Calculated properties

Q: What does derived from HSE06, and from the study of doping limits (r2SCAN+rVV10, against HSE06's band edges) give for Na2GeSe3 [P21/c]?
A: The separation of the n-type and p-type Fermi-level pinning energies is 1.52 eV.